First-principles data

| Compound | Symmetry | Case | Theory | Result |
|---|---|---|---|---|
| Co2C | Pnnm | -0.75% biaxial strain in the (001) plane | HSE06 | lowest ω_opt(Γ) (< 0 if imaginary) 148.8 1/cm |
| Sr2ZrTiO6 | P21/c | - | rigid-ion Morse (force field) | lowest ω_opt(Γ) (< 0 if imaginary) 35.40 1/cm |
| tin sulfide Sn4S5 | I4/m | -1.2% biaxial strain in the (110) plane | r2SCAN | lowest ω_opt(Γ) (< 0 if imaginary) 69.52 1/cm |
| hexagonal molybdenum phosphide | - | +3% shear strain between [0001] and [11-20] | r2SCAN | lowest ω_opt(Γ) (< 0 if imaginary) 376.5 1/cm; electron-phonon mass enhancement parameter λ 0.284; electronic MFP λe (T = 300 K) 10.45 nm |